Computed values

Calculations on NdRuSi (P4/nmm) with r²SCAN+rVV10 (remark: 4f moments left out) yield a net magnetic moment of 0.00 μB per formula unit. With r²SCAN+U, we obtain for KLiCu2Si4O12 (#12) a net magnetic moment of 0.00 μB per formula unit. With r²SCAN, we obtain for CaSi2B2O8 (#2) a net magnetic moment of 0.00 μB per formula unit. With r²SCAN+U+rVV10, we obtain for NaNiIO6 (#149) a net magnetic moment of 0.00 μB per formula unit. With PBEsol, we obtain for MgReH8 (#12) a net magnetic moment of 0.00 μB per formula unit. Calculations on Mn4GaSe8 (#216) with r²SCAN yield a net magnetic moment of 14.99 μB per formula unit. With r²SCAN, we obtain for Os4ZnSi3 (#123) a net magnetic moment of 0.00 μB per formula unit. Calculations on CsGdCoO3 (#63) with r²SCAN+U (remark: the magnetic order is undecided) yield a net magnetic moment of 4.00 μB per formula unit.